{"compound": "tetragonal AlFeV", "space_group": "#107", "method": "r2SCAN", "Vzz at the Al nucleus [×10²¹ V/m²]": -0.78, "electric field gradient asymmetry η at the aluminum nucleus": 0.00, "absolute value of eQV_zz/h at the aluminum nucleus [MHz]": 2.77, "highest nuclear quadrupole resonance frequency of aluminum [MHz]": 0.832}
{"compound": "orthorhombic BaIrZn₃", "space_group": "#74", "method": "r2SCAN", "Vzz at the Ba nucleus [×10²¹ V/m²]": -2.29, "electric field gradient asymmetry η at the barium nucleus": 0.01, "absolute value of eQV_zz/h at the barium nucleus [MHz]": 13.1, "highest nuclear quadrupole resonance frequency of barium [MHz]": 6.54}
{"compound": "orthorhombic Au₂BaIn", "space_group": "#62", "method": "r2SCAN", "Vzz at the Ba nucleus [×10²¹ V/m²]": 2.91, "electric field gradient asymmetry η at the barium nucleus": 0.63, "absolute value of eQV_zz/h at the barium nucleus [MHz]": 16.6, "highest nuclear quadrupole resonance frequency of barium [MHz]": 8.85, "Vzz at the In nucleus [×10²¹ V/m²]": 9.53, "electric field gradient asymmetry η at the indium nucleus": 0.02}
{"compound": "monoclinic Ag₂AsSe₄Y", "space_group": "#10", "method": "r2SCAN", "Vzz at the Y nucleus [×10²¹ V/m²]": 2.51, "electric field gradient asymmetry η at the yttrium nucleus": 0.08, "Vzz at the As nucleus [×10²¹ V/m²]": -2.39, "electric field gradient asymmetry η at the arsenic nucleus": 0.19, "absolute value of eQV_zz/h at the arsenic nucleus [MHz]": 18.0, "highest nuclear quadrupole resonance frequency of arsenic [MHz]": 9.05}